[r2SCAN+rVV10] monoclinic RbAcSnS3 (P2_1/m): energy above hull = 65 meV/atom, cohesive energy = 4.46 eV/atom, density = 4.34 g/cm³, formation energy with spin-orbit coupling = -1.560 eV/atom